Calculated properties

formula, space group, method, result
Rb5AuSn4, I-4, DFT (r2SCAN), volume of the unit cell 881.4 Å³; number of atoms in the cell 20
Co2FeNi6, C2/m, MACE-MPA-0 (machine-learned potential), volume of the unit cell 199.1 Å³; number of atoms in the cell 18
BaSr3La2O6, C2, DFT (PBEsol), volume of the unit cell 413.9 Å³; number of formula units Z 2; volume per atom 17.24 Å³
tetragonal lanthanum vanadate, -, DFT (PBEsol), volume of the unit cell (24 atoms) 358.3 Å³